Computed values

1. HfY<sub>2</sub>N<sub>2</sub> in R-3m, No. 166: PBEsol unit-cell volume (hexagonal axes, Z = 3) 243.8 Å³, volume per atom 16.25 Å³
2. HfBaP<sub>2</sub> in R-3m, No. 166: HSE06 unit cell volume (hexagonal axes) 293.7 Å³, number of formula units Z 3
3. SrCs<sub>2</sub>Cl<sub>4</sub> in I4/mmm, No. 139: HSEsol cell volume (14 atoms) 534.9 Å³
4. AlScN<sub>2</sub> in C2/m, No. 12: MACE-MPA-0 (machine-learned potential) unit cell volume 243.4 Å³, number of formula units Z 6